Computed values

Calculations on ordered CdS0.6Se0.2Te0.2 (Imm2) with DFT-PBEsol yield a Hill-averaged shear modulus GH of 15.91 GPa, a VRH-averaged elastic modulus E of 43.51 GPa, a Poisson's ratio (Hill) of 0.367, a longitudinal acoustic velocity (polycrystalline average) of 3.781 km s⁻¹ and a vt (polycrystal) of 1.733 km s⁻¹.
With DFT-PBEsol, we obtain for ordered In1.5Ga0.5S2Te (Cm) a Hill-averaged shear modulus GH of 12.13 GPa, a VRH-averaged elastic modulus E of 29.98 GPa, a maximum zone-centre phonon frequency ω_max of the modelled cell of 351.9 1/cm, a mixing enthalpy with respect to I41md Ga2S2Te and I41md In2S2Te of -0.798 meV per atom, a Poisson's ratio (Hill) of 0.236 and a longitudinal acoustic velocity (polycrystalline average) of 2.800 km s⁻¹.